Task: estimate the r2SCAN meta-GGA result for HfMo3N4 in Pm-3m.
Answer: volume of the unit cell (Z = 1) 83.90 Å³

Q: What does r2SCAN meta-GGA give for AgIn3Sc12 in P4/mmm, #123?
A: The unit cell volume is 365.3 Å³ and the number of atoms in the cell is 16.

Task: estimate the DFT (PBEsol) result for Ba2SrNa in P4mm.
Answer: volume of the conventional unit cell (4 atoms) 209.5 Å³ and volume per atom 52.38 Å³

Q: What does PET-OMat-S (machine-learned potential) give for CsYMnCl6 in P312?
A: The volume of the conventional unit cell (9 atoms) is 314.1 Å³ and the volume per atom is 34.90 Å³.

Q: What does r2SCAN meta-GGA give for BrH4K3Ni in P4/nmm, #129?
A: The unit cell volume is 361.8 Å³, the number of formula units Z is 2 and the volume per atom is 20.10 Å³.

Task: estimate the Stillinger-Weber (force field) result for Hg5SeTe4 in Cm, #8.
Answer: unit cell volume 650.4 Å³ and number of formula units Z 2

Task: estimate the MACE-MPA-0+D3(BJ) (machine-learned potential) result for HfO8Sn2Ti in Imm2, #44.
Answer: volume of the unit cell 287.6 Å³ and number of formula units Z 2

Task: estimate the r²SCAN+rVV10 result for O8S2Sn in C2/c, #15.
Answer: unit-cell volume (44 atoms) 592.2 Å³

Q: What does r2SCAN meta-GGA give for N2ScY in C2, #5?
A: The unit-cell volume (Z = 6) is 314.3 Å³.

Task: estimate the TPSS result for spinel N4Zr3.
Answer: unit cell volume (Z = 8) 768.2 Å³

Q: What does r2SCAN meta-GGA give for HfNTa in P4/nmm, #129?
A: The volume of the unit cell is 84.55 Å³ and the number of atoms in the cell is 6.

Q: What does DFT (PBEsol) give for HfZrO4 in I-4m2?
A: The unit-cell volume (12 atoms) is 167.5 Å³.